Calculated properties

| formula | space group | method | remark | total magnetic moment [μB per formula unit] |
|---|---|---|---|---|
| anti-bixbyite Ca3N2 | - | DFT (r2SCAN) | - | 0.00 |
| Cr8Sc7BiTe8O48 | P-1, No. 2 | r²SCAN+U | - | 0.00 |
| RhMnP | F-43m, No. 216 | DFT (r2SCAN) | - | 3.17 |
| Bi2ZnBa | I4/mmm, No. 139 | DFT (r2SCAN) | - | 0.00 |
| GaFe8Ta3 | P3m1, No. 156 | DFT (r2SCAN) | - | 15.76 |
| BiTi2CsTe | I4mm, No. 107 | DFT (r2SCAN) | - | 0.00 |
| SrLa3Zn4 | P4/mmm | DFT (r2SCAN) | - | 0.28 |
| IrSi4O10 | P4/ncc, No. 130 | LDA+U | another spin order may be lower | 3.0 |
| NbTi2O5 | Cc, No. 9 | r²SCAN+U | - | 0.67 |
| CoFeMn2 | Imm2, No. 44 | DFT (LDA) | another spin order may be lower | 5.69 |
| Ga3Ru6EuGe | P-6m2, No. 187 | PBE+U | another spin order may be lower | 6.09 |
| MnPoO3 | Pnma, No. 62 | r²SCAN+U | - | 0.00 |
| Pt2MgLi3Ge2 | R3m, No. 160 | DFT (r2SCAN) | - | 0.00 |
| AmCa4N5 | I4/m, No. 87 | DFT (r2SCAN) | - | 2.0 |
| BaGa2Se4 | P1 | hybrid DFT (HSE06) | - | 0.00 |
| TaSeS2 | P2_1/m, No. 11 | vdW-DF3-opt2 | - | 0.00 |